When GeO (space group P2_12_12_1) is calculated with r2SCAN (remark: signs depend on the cell's orientation), the d14 coefficient is -5.0 pC/N, the d25 coefficient is -58.4 pC/N and the d36 coefficient is -3.7 pC/N.
We ran r2SCAN on suolunite (Ca2Si2O5(OH)2·H2O) (space group Fdd2) (remark: signs depend on the cell's orientation) and found that its d15 coefficient is -2.5 pC/N, its d24 coefficient is -2.3 pC/N, its d31 coefficient is -0.2 pC/N, its d32 coefficient is 0.5 pC/N and its d33 coefficient is -6.4 pC/N.
We ran r2SCAN+rVV10 and r2SCAN on GaPSe2S2 (space group P1) (remark: signs depend on the cell's orientation) and found that its d31 coefficient is -1.2 pC/N, its d32 coefficient is 2.5 pC/N, its d33 coefficient is -0.9 pC/N, its d34 coefficient is 0.8 pC/N, its d35 coefficient is -2.6 pC/N and its d36 coefficient is 7.1 pC/N.
We ran r2SCAN and HSE06 on InB4O7 (space group Pmn2_1) (remark: signs depend on the cell's orientation) and found that its d15 coefficient is 5.7 pC/N, its d24 coefficient is 19.7 pC/N, its d31 coefficient is 2.0 pC/N, its d32 coefficient is 3.3 pC/N and its d33 coefficient is 0.7 pC/N.
When NH3 (space group P2_13) is calculated with r2SCAN+rVV10 and r2SCAN (remark: signs depend on the cell's orientation), the d14 coefficient is -19.0 pC/N.
We ran r2SCAN+rVV10 and r2SCAN on AgMg2AlSe4 (space group I-42m) (remark: signs depend on the cell's orientation) and found that its d14 coefficient is -9.9 pC/N and its d36 coefficient is -7.0 pC/N.
When Cu2CdSiSe3S (space group Cm) is calculated with r2SCAN (remark: signs depend on the cell's orientation), the d11 coefficient is -0.1 pC/N, the d12 coefficient is 0.2 pC/N, the d13 coefficient is 0.2 pC/N, the d15 coefficient is -5.3 pC/N, the d24 coefficient is 6.5 pC/N and the d26 coefficient is 1.3 pC/N.
When CaLaPS (space group R3m) is calculated with r2SCAN+rVV10 and r2SCAN (remark: signs depend on the cell's orientation), the d15 coefficient is -1.8 pC/N, the d22 coefficient is 0.7 pC/N, the d31 coefficient is 0.7 pC/N and the d33 coefficient is -0.7 pC/N.
When ZnAlON (space group Pmc2_1) is calculated with r2SCAN (remark: signs depend on the cell's orientation), the d15 coefficient is 5.2 pC/N, the d24 coefficient is 4.7 pC/N, the d31 coefficient is 3.2 pC/N, the d32 coefficient is 2.1 pC/N and the d33 coefficient is -3.0 pC/N.
When Sr2SnSeS3 (space group Ama2) is calculated with r2SCAN+rVV10 and r2SCAN (remark: signs depend on the cell's orientation), the d15 coefficient is -38.0 pC/N, the d24 coefficient is 22.9 pC/N, the d31 coefficient is -13.5 pC/N, the d32 coefficient is 7.1 pC/N and the d33 coefficient is 7.2 pC/N.
When Cu2ZnSiTe3S (space group Cm) is calculated with r2SCAN (remark: signs depend on the cell's orientation), the d31 coefficient is 1.7 pC/N, the d32 coefficient is -0.8 pC/N, the d33 coefficient is 0.2 pC/N and the d35 coefficient is 0.0 pC/N.
When In7S10 (space group R32) is calculated with r2SCAN+rVV10 and r2SCAN (remark: signs depend on the cell's orientation), the d11 coefficient is 9.5 pC/N and the d14 coefficient is -0.3 pC/N.